Computed values

Crystal	Symmetry	Functional	Result
InGa3N4	Cm, no. 8	PET-OMAD-S (machine-learned potential)	unit cell volume (16 atoms) 198.0 Å³
ZrIr2Cu	P4/mmm, no. 123	BEEF-vdW	unit cell volume 62.04 Å³; number of formula units Z 1; volume per atom 15.51 Å³
CrV3S8	P-6m2, no. 187	r2SCAN+rVV10	unit cell volume 206.9 Å³; number of formula units Z 1
wurtzite GaN	P6_3mc, no. 186	DFT (PBEsol)	unit cell volume 45.44 Å³; number of formula units Z 2; volume per atom 11.36 Å³
TiNb3Mo2Al4	P1, no. 1	PET-OMAD-S (machine-learned potential)	unit cell volume (10 atoms) 159.9 Å³
ZrSn3S6Se2	C2/m	r2SCAN meta-GGA	unit cell volume (Z = 2) 591.8 Å³
Pd6Sn2Ge	P-6, no. 174	r2SCAN meta-GGA	unit cell volume (Z = 1) 147.7 Å³
Mo3Si2N6	P-3m1	r2SCAN meta-GGA	unit cell volume (11 atoms) 113.1 Å³
Ba4MgCd	P4/mmm, no. 123	r2SCAN meta-GGA	unit cell volume 293.2 Å³; number of formula units Z 1; volume per atom 48.87 Å³
V6Mo6Fe	R-3m, no. 166	DFT (PBE)	unit cell volume (hexagonal axes) 562.0 Å³; number of atoms in the cell 39; volume per atom 14.41 Å³
ScAgSSe	R-3m, no. 166	MACE-MPA-0 (machine-learned potential)	unit cell volume (hexagonal axes, Z = 6) 516.6 Å³
B5N2As3	Imm2, no. 44	Hartree-Fock	unit cell volume (Z = 2) 207.7 Å³; volume per atom 10.39 Å³
Al3GaSb4	P-43m	PET-OMat-S (machine-learned potential)	unit cell volume (8 atoms) 241.6 Å³
LiZnPS4	I-4, no. 82	DFT (PBEsol)	unit cell volume (Z = 2) 291.3 Å³
KLaSnSe4	P2_1, no. 4	r2SCAN meta-GGA	unit cell volume (14 atoms) 453.2 Å³; volume per atom 32.37 Å³
TaZr2Si3C6	P3m1, no. 156	r2SCAN meta-GGA	unit cell volume (Z = 1) 155.1 Å³